Calculations on Ba2FeWO6 (Immm) with r²SCAN+U yield a valence-band separation Ev1 − Ev2 within the VBM spin channel of 1.42 eV. With r2SCAN, we obtain for Tl3Mn2PaS6 (C2/m) a valence-band separation Ev1 − Ev2 within the VBM spin channel of 0.00 eV. Calculations on Co3B7O13I (R3c) with r²SCAN+U yield a valence-band separation Ev1 − Ev2 within the VBM spin channel of 0.01 eV. With r²SCAN+U, we obtain for Zn2Mn(PO4)2 (P21/c) a valence-band separation Ev1 − Ev2 within the VBM spin channel of 0.45 eV. With r2SCAN, we obtain for RbNp2F11 (Ibam) a valence-band separation Ev1 − Ev2 within the VBM spin channel of 0.00 eV. Calculations on SrMnCl4 (I41/amd) with r²SCAN+U+rVV10 yield a valence-band separation Ev1 − Ev2 within the VBM spin channel of 0.00 eV. Calculations on Cs3KCu2F9 (P-3m1) with r2SCAN yield a valence-band separation Ev1 − Ev2 within the VBM spin channel of 0.97 eV. Calculations on Co2V2O5(SeO3)2 (P21/m) with r²SCAN+U yield a valence-band separation Ev1 − Ev2 within the VBM spin channel of 0.00 eV. Calculations on RbTl2UCl6 (R3) with r²SCAN+U yield a valence-band separation Ev1 − Ev2 within the VBM spin channel of 0.00 eV and an energy distance to the opposite-spin VBM of 2.56 eV. Calculations on LaNpO2Cl2 (P4mm) with r2SCAN yield a valence-band separation Ev1 − Ev2 within the VBM spin channel of 0.21 eV. With r²SCAN+U+rVV10, we obtain for CoGa2Br6Cl2 (C2/m) a valence-band separation Ev1 − Ev2 within the VBM spin channel of 0.00 eV.